First-principles data

Calculations on Be on Ga's site next to Zn on Ga's site in β-Ga2O3 (C2/m) with PBE0 (remark: the host may rearrange around Be_Ga–Zn_Ga(+1)) yield an E_bind for Be_Ga^× + Zn_Ga^• → (Be_Ga-Zn_Ga)^• (energy cost of separating the pair) of 0.62 eV.
With hybrid DFT (HSE06), we obtain for a nearest-neighbor Ba_Hf–W_Hf pair in baddeleyite-type hafnium oxide an E_bind for E_F = E_v + E_g/2 (energy cost of separating the pair) of 1.37 eV.